First-principles data

With GW (G0W0 from HSE06), we obtain for orthorhombic Sb₂Se₃ (biaxially strained by -1% in the (010) plane) a calculated energy band gap of 1.40 eV. When unstrained Sb2Se3 (Pnma) is measured, the band gap is 1.2 eV (300 K).
Calculations on BN (#216) with LAK yield a bulk elastic modulus of 380 GPa. As measured, it has a bulk modulus of 369 GPa (cubic).
With r2SCAN+rVV10, we obtain for NiPt₃Te₈ (#12) a density of states at the Fermi energy including spin-orbit interaction of 0.36 per eV per atom.
Calculations on Ca₃SiO₄Cl₂ (#14) with DFT (r2SCAN) yield an average electron effective mass of 0.57 mₑ.
Calculations on CoPd2Ni4 (R3m) with EAM (force field) yield a bulk elastic modulus of 154 GPa.
Calculations on the (210) surface of Pd3Se4 (Fd-3m) with r2SCAN+rVV10 yield a surface energy γ of 0.80 J/m2.
With DFT (r2SCAN), we obtain for Sr₂GeO₄ (#40) an average electron effective mass of 0.41 mₑ.
Calculations on the Be(0001) [P6₃/mmc]/InGaP₂(100) [P-4m2] [zincblende (110)] interface with r2SCAN+rVV10 with HSE06 band edges (remark: this method failed a lab check: a barrier's change between two metals on one substrate) yield a Schottky barrier Φn of 0.419 eV and a Schottky barrier Φp of 1.36 eV.
With r2SCAN+rVV10, we obtain for K2BaGeSe4 (I-42m) a main component Vzz of the EFG tensor at Se of 36.4 ×10²¹ V/m² and an EFG asymmetry parameter η at the Se site of 0.12.
With DFT (r2SCAN), we obtain for TiRu₅Ga₄ (#123) a heat of formation of -0.46 eV atom⁻¹.
With r2SCAN+U, we obtain for AgVF₅ (#15) a magnetic moment per atom of 0.00 μB per atom.
With DFT (r2SCAN), we obtain for Ta₅Mo₄Au (#123) a modulus of rigidity of 68.5 GPa, a Young's modulus of 187 GPa, a lateral contraction ratio ν of 0.36, a mass density of 14.6 g cm⁻³, a bulk modulus under hydrostatic loading of 229 GPa and a universal anisotropy index A^U of 0.24.
Calculations on Ba₂AgUS₅ (#36) with r2SCAN+rVV10 yield a size of the spin moment per uranium atom with spin-orbit interaction included of 1.08 μB.
With r2SCAN+rVV10, we obtain for InSe₂ (#12) (remark: has imaginary modes) a minimum phonon frequency (negative if imaginary) of -26 cm-1 and a phonon cut-off frequency ν_max of 264 cm-1.
With DFT (r2SCAN), we obtain for In3GaBi4 (P-43m) a mean density of states in a window of roughly ±0.4 eV centred on EF of 0.419 states/eV per atom.
Calculations on MoSTe (#8) (uniaxially strained by +3% along [010]) with rVV10 yield a minimum optical phonon frequency ω_min at the Γ point (imaginary modes negative) of 76.09 cm-1.